Simulation summary

Q: What does r2SCAN+rVV10 give for GeBr2 (germanium dibromide) in #14?
A: The stiffness matrix element C11 is 19.4 GPa, the stiffness matrix element C12 is 8.9 GPa, the stiffness matrix element C13 is 8.4 GPa, the stiffness matrix element C22 is 25.0 GPa, the stiffness matrix element C23 is 7.1 GPa and the stiffness matrix element C33 is 33.6 GPa.